monoclinic BiInS3 [P2_1/m] was studied in r²SCAN+rVV10, where its shear modulus equals 22 GPa and its Young's modulus equals 56 GPa.
Within r2SCAN, Na3AlS3 [P21/c] is found to have a shear modulus of 12.3 GPa, a Young's modulus of 32.4 GPa, a Poisson ratio of 0.32, a density of 2.05 g/cm³, a hydrostatic bulk modulus of 28.9 GPa and a universal anisotropy index of 0.95.
Within r2SCAN, orthorhombic Al4Y [Imma] is found to have a shear modulus of 57.8 GPa, a Young's modulus of 140 GPa, a Poisson ratio of 0.21, a density of 3.47 g/cm³, a hydrostatic bulk modulus of 80.8 GPa and a universal anisotropy index of 0.13.
Within r²SCAN+rVV10, orthorhombic AgCuGe2Te4 [Fmm2] is found to have a shear modulus of 15.8 GPa, a Young's modulus of 41.7 GPa, a Poisson ratio of 0.32, a density of 6.03 g/cm³, a hydrostatic bulk modulus of 31.7 GPa and a universal anisotropy index of 2.5.
Within r2SCAN, ZrTi2Mo18Se24 [P-1] is found to have a shear modulus of 35 GPa and a Young's modulus of 88 GPa.
CaScAu4 [P4/mmm] was studied in r2SCAN, where its shear modulus equals 36.1 GPa, its Young's modulus equals 96.5 GPa, its Poisson ratio equals 0.34, its density equals 12.3 g/cm³, its hydrostatic bulk modulus equals 97.4 GPa and its universal anisotropy index equals 0.98.
La5Ni4 [C2/m] was studied in r2SCAN, where its shear modulus equals 14.0 GPa, its Young's modulus equals 37.7 GPa, its Poisson ratio equals 0.34, its density equals 6.95 g/cm³, its hydrostatic bulk modulus equals 39.2 GPa and its universal anisotropy index equals 0.68.
WO2(TeO3) [Cc] was studied in r2SCAN, where its shear modulus equals 33.2 GPa, its Young's modulus equals 82.0 GPa, its Poisson ratio equals 0.23, its density equals 6.58 g/cm³, its hydrostatic bulk modulus equals 47.7 GPa and its universal anisotropy index equals 1.7.
Within r2SCAN, BiRuO3(OH)2 [Cc] is found to have a shear modulus of 39 GPa and a Young's modulus of 98 GPa.
Within r2SCAN, cubic AgCaMgSr [F-43m] is found to have a shear modulus of 9.9 GPa, a Young's modulus of 26.5 GPa, a Poisson ratio of 0.34, a density of 3.54 g/cm³, a hydrostatic bulk modulus of 26.9 GPa and a universal anisotropy index of 0.06.
Within r2SCAN, tetragonal Ca2Ge2Mg [P4/mbm] is found to have a shear modulus of 37.6 GPa, a Young's modulus of 90.4 GPa, a Poisson ratio of 0.20, a density of 3.45 g/cm³, a hydrostatic bulk modulus of 50.4 GPa and a universal anisotropy index of 0.36.
Within r2SCAN, FeSn(BO3)2 [R-3] is found to have a shear modulus of 69 GPa and a Young's modulus of 181 GPa.
Within r2SCAN, orthorhombic B2MoO6 [Pmn2_1] is found to have a shear modulus of 15 GPa and a Young's modulus of 34 GPa.
Within r2SCAN, CuIrS4 [P21/c] is found to have a shear modulus of 67.2 GPa, a Young's modulus of 170 GPa, a Poisson ratio of 0.27, a density of 6.75 g/cm³, a hydrostatic bulk modulus of 121 GPa and a universal anisotropy index of 0.33.
Within r2SCAN, orthorhombic B4Nd2Ru5 [Fmmm] is found to have a shear modulus of 77 GPa and a Young's modulus of 204 GPa.
Within r2SCAN, tetragonal CdHf [P4/nmm] is found to have a shear modulus of 39.1 GPa, a Young's modulus of 102 GPa, a Poisson ratio of 0.31, a density of 11.3 g/cm³, a hydrostatic bulk modulus of 87.3 GPa and a universal anisotropy index of 2.2.
Within r2SCAN, orthorhombic AlGeHf [Cmcm] is found to have a shear modulus of 68.3 GPa, a Young's modulus of 171 GPa, a Poisson ratio of 0.25, a density of 8.68 g/cm³, a hydrostatic bulk modulus of 110 GPa and a universal anisotropy index of 1.1.
La(BF4)3 [P63/m] was studied in r2SCAN, where its shear modulus equals 10.1 GPa, its Young's modulus equals 26.0 GPa, its Poisson ratio equals 0.29, its density equals 3.13 g/cm³, its hydrostatic bulk modulus equals 17.2 GPa and its universal anisotropy index equals 3.3.
monoclinic AsO3Sr2V2 [P2/c] was studied in r2SCAN, where its shear modulus equals 67 GPa and its Young's modulus equals 162 GPa.
hexagonal Hf2NSb [P6_3/mmc] was studied in r2SCAN, where its shear modulus equals 67 GPa and its Young's modulus equals 176 GPa.
monoclinic Cs2O12TaU3 [C2/m] was studied in r²SCAN+U, where its shear modulus equals 49.9 GPa, its Young's modulus equals 125 GPa, its Poisson ratio equals 0.25, its density equals 6.74 g/cm³, its hydrostatic bulk modulus equals 83.6 GPa and its universal anisotropy index equals 0.19.
Within r²SCAN+rVV10, monoclinic AuBa6Rh [C2/m] is found to have a shear modulus of 7.5 GPa, a Young's modulus of 18.7 GPa, a Poisson ratio of 0.25, a density of 4.71 g/cm³, a hydrostatic bulk modulus of 11.8 GPa and a universal anisotropy index of 0.65.
YbTa2O6 [Pnma] was studied in r2SCAN, where its shear modulus equals 87 GPa and its Young's modulus equals 220 GPa.
Within r2SCAN, Fe4Ge3Si [R3] is found to have a shear modulus of 91 GPa and a Young's modulus of 223 GPa.
Within r2SCAN, hexagonal Hf2S (dihafnium sulfide) [P6_3/mmc] is found to have a shear modulus of 81 GPa and a Young's modulus of 204 GPa.
rhombohedral BeSiN2 (beryllium silicon nitride) [R3m] was studied in r2SCAN, where its shear modulus equals 176 GPa and its Young's modulus equals 418 GPa.
orthorhombic FeGaMn2 [Imm2] was studied in r2SCAN, where its shear modulus equals 70 GPa.
Within r2SCAN, orthorhombic Ca3Ni4Si4 [Immm] is found to have a shear modulus of 48.6 GPa, a Young's modulus of 125 GPa, a Poisson ratio of 0.29, a density of 4.12 g/cm³, a hydrostatic bulk modulus of 96.1 GPa and a universal anisotropy index of 0.14.
Within r2SCAN, orthorhombic Ca2Cu5Ni5 [Pmmm] is found to have a shear modulus of 61.3 GPa, a Young's modulus of 158 GPa, a Poisson ratio of 0.29, a density of 6.89 g/cm³, a hydrostatic bulk modulus of 123 GPa and a universal anisotropy index of 0.11.
C6H4Cu2N4S2 [P21/c] was studied in r²SCAN+rVV10, where its shear modulus equals 6.6 GPa, its Young's modulus equals 17.9 GPa, its Poisson ratio equals 0.35, its density equals 2.34 g/cm³, its hydrostatic bulk modulus equals 18.5 GPa and its universal anisotropy index equals 6.3.
Within r2SCAN, Heusler GaNi2Ta is found to have a shear modulus of 51 GPa and a Young's modulus of 142 GPa.
Within r2SCAN, monoclinic AuCsI4O12 [C2] is found to have a shear modulus of 12.5 GPa, a Young's modulus of 30.6 GPa, a Poisson ratio of 0.23, a density of 5.40 g/cm³, a hydrostatic bulk modulus of 17.8 GPa and a universal anisotropy index of 1.3.